Calculated properties

* VRu3 (Pm-3m, #221): GGA-PBEsol net magnetic moment 0.00 μB/formula unit
* double perovskite La2CoMnO6 (P2_1/c, #14): r²SCAN magnetic moment 6.0 μB/formula unit
* PdHg2 (P4/mmm, #123): r²SCAN total magnetic moment 0.00 μB/formula unit
* SrNi3O6 (R-3c, #167): r²SCAN+U magnetic moment 0.00 μB per formula unit
* FeO (Fm-3m): LDA (remark: other calculations of this phase find no net moment) magnetic moment 3.95 μB/formula unit
* Rb3ReH6 (Fm-3m, #225): BLYP (remark: another spin order may be lower) magnetic moment per formula unit 2.0 μB
* CoNiCu2 (Imm2, #44): WC (remark: another spin order may be lower) magnetic moment 1.94 μB per formula unit
* ZrFe6Si6 (P6/mmm): TPSS (remark: doubtful) total magnetic moment 0.00 μB per formula unit
* Ac2InO2 (I4/mmm, #139): r²SCAN total magnetic moment per formula unit 0.00 Bohr magnetons
* Fe2B2O5 (P-1, #2): r²SCAN total magnetic moment 0.00 μB per formula unit
* Li5PuO6 (C2/m, #12): r²SCAN total spin moment per formula unit 1.00 μB
* Li3FeRhO5 (P-1, #2): r²SCAN+U net magnetic moment 0.00 μB per formula unit
* Mn3Sn2Ge (P6/mmm, #191): r²SCAN net magnetic moment 7.52 μB per formula unit
* Na3Ge3AsP2 (R3m, #160): r²SCAN magnetic moment 0.00 μB per formula unit
* Zn2NiMn3O8 (C2/m, #12): r²SCAN total magnetic moment per formula unit 9.00 μB
* Ta2WRe (Fm-3m): r²SCAN net moment 0.00 μB/formula unit